According to DFT (PBE), GaAl2N2As in P21 has a cell volume V (Z = 2) of 169.9 Å³ and a volume per atom of 14.15 Å³. According to r2SCAN meta-GGA, the nickel tantalum oxide Ni3Ta7O19 in P63/m has a cell volume V (58 atoms) of 675.7 Å³. According to HSE06 hybrid DFT, Zr3NbFe2 intermetallic in P4/mmm has a cell volume V (6 atoms) of 104.2 Å³. At the DFT (PBEsol) level, Si3Ge5 in P-43m shows a cell volume V of 174.5 Å³ and a number of formula units Z of 1. According to r2SCAN meta-GGA, the cesium rubidium bromide CsRb2Br3 in P-3m1 has a cell volume V (Z = 1) of 263.3 Å³. According to DFT (PBEsol), Cs3Rb3Au2Br4 in C2/m has a cell volume V (24 atoms) of 1036 Å³ and a volume per atom of 43.16 Å³. According to OFR2, Hg4LaCd intermetallic in P4/mmm has a cell volume V (6 atoms) of 145.9 Å³. According to r²SCAN+rVV10, the potassium zinc titanium selenide K2ZnTiSe4 in I-4 has a cell volume V (Z = 2) of 466.1 Å³. At the HSEsol level, AgCu2Al3In intermetallic in Amm2 shows a cell volume V (28 atoms) of 442.2 Å³. At the r²SCAN+rVV10 level, the magnesium cadmium manganese telluride MgCdMnTe3 in P3m1 shows a cell volume V (6 atoms) of 197.9 Å³ and a volume per atom of 32.99 Å³. According to optB88-vdW, the lithium arsenide Li3As in Fm-3m has a cell volume V of 229.4 Å³ and a number of atoms in the cell of 16. At the r2SCAN meta-GGA level, DyRu2SiC in Cmcm shows a cell volume V (20 atoms) of 297.8 Å³. At the DFT (PBEsol) level, the silver indium telluride AgInTe2 in R3m shows a cell volume V (hexagonal axes, 12 atoms) of 319.0 Å³ and a volume per atom of 26.58 Å³. At the r²SCAN, at 300 K with vibrations level, hcp Mg in P63/mmc shows a cell volume V of 46.14 Å³ and a number of atoms in the cell of 2. According to r2SCAN meta-GGA, In3GaAl2As2P4 in Cm has a cell volume V of 569.6 Å³, a number of atoms in the cell of 24 and a volume per atom of 23.73 Å³. At the PET-OMat-S (machine-learned potential) level, the scandium cobalt tin antimonide Sc8Co4SnSb3 in Cm shows a cell volume V (Z = 2) of 621.1 Å³.